Calculated properties

- Ti$_5$C$_4$N (10$\bar{1}$1) surface (#166), outermost layer a half layer of C, subsurface Ti and N: r2SCAN meta-GGA E$_{vac}$ − E$_F$ 4.01 eV
- VPdGa$_2$ (#123): r2SCAN meta-GGA calculated bandgap 0.00 eV